Simulation summary

Cu3Al (space group Pmmn), Pd in dilute solid solution
functional: r2SCAN
remark: it replaces Cu
solution energy referenced to the solute chemical potential at saturation: 0.35 eV
ΔV: 3.8 Å³ per solute atom